{"formula": "Mo2Co21B6", "sg": "Fm-3m", "xc": "PBEsol+DMFT at 600 K with a fixed double counting", "minimum of the magnetic-ion character at the VBM and at the CBM (DMFT, 0 if gapless or if the gap is set by a wide band) [%]": 0.00, "DMFT average long-lived local moment per Co atom [μB]": 0.44}
{"formula": "NiPd3Cu2", "sg": "Cmmm", "case": "double counting: fixed, bands: r2scan, kelvin: 600", "xc": "r2SCAN+DMFT at 600 K with a fixed double counting", "minimum of the magnetic-ion character at the VBM and at the CBM (DMFT, 0 if gapless or if the gap is set by a wide band) [%]": 0.00}